First-principles data

| Compound | Symmetry | Theory | Remark | Result |
|---|---|---|---|---|
| trigonal Ge$_2$TeI$_2$ | P$\bar{3}$m1, no. 164 | r²SCAN+rVV10 | - | hole effective mass in the heaviest direction 0.97 m_0; separation ΔE between the top valence band and the next lower band at the hole band edge 1.36 eV; smallest vertical gap to the next band up among states near the conduction band edge 0.00 eV; smallest energy separation to the next band among states near the valence band maximum 1.05 eV; avg. intralayer electron eff. mass 0.52 m_0 |
| Ca3N2H4 | R-3m | r²SCAN+rVV10 | - | hole effective mass in the heaviest direction 1.15 m_0; separation ΔE between the top valence band and the next lower band at the hole band edge 0.41 eV; smallest vertical gap to the next band up among states near the conduction band edge 1.92 eV; smallest energy separation to the next band among states near the valence band maximum 0.27 eV; limited conduction-band density-of-states mass 3.30 m_0 |
| rhombohedral ordered Hg$_{0.5}$Cd$_{0.5}$O | R$\bar{3}$m, no. 166 | r²SCAN+rVV10 | - | hole effective mass in the heaviest direction 1.45 m_0; separation ΔE between the top valence band and the next lower band at the hole band edge 0.00 eV; smallest vertical gap to the next band up among states near the conduction band edge 4.06 eV; smallest energy separation to the next band among states near the valence band maximum 0.00 eV; energy of the lowest opposite-spin conduction state above the conduction band minimum 0.00 eV; depth of the highest opposite-spin valence state below the valence band maximum 0.00 eV |
| monoclinic NbS$_2$ICl | Cm, no. 8 | r²SCAN+rVV10 | or more | hole effective mass in the heaviest direction 50 m_0 |
| monoclinic CrSb$_2$S$_4$I | C2/m, no. 12 | r²SCAN+rVV10 | or more | hole effective mass in the heaviest direction 50 m_0 |
| monoclinic bismuth orthoborate | Cc, no. 9 | r²SCAN | - | hole effective mass in the heaviest direction 6.76 m_0; separation ΔE between the top valence band and the next lower band at the hole band edge 1.15 eV; smallest vertical gap to the next band up among states near the conduction band edge 0.84 eV; smallest energy separation to the next band among states near the valence band maximum 0.64 eV |
| Ge4Te3I2 | Cm | r²SCAN+rVV10 | - | hole effective mass in the heaviest direction 1.69 m_0; separation ΔE between the top valence band and the next lower band at the hole band edge 0.48 eV; smallest vertical gap to the next band up among states near the conduction band edge 0.03 eV; smallest energy separation to the next band among states near the valence band maximum 0.27 eV; average in-plane m$_h$* 0.19 m_0 |
| tetragonal magnesium indium telluride | I$\bar{4}$2m, no. 121 | r²SCAN+rVV10 | - | hole effective mass in the heaviest direction 0.69 m_0; separation ΔE between the top valence band and the next lower band at the hole band edge 0.00 eV; smallest vertical gap to the next band up among states near the conduction band edge 1.21 eV; smallest energy separation to the next band among states near the valence band maximum 0.00 eV |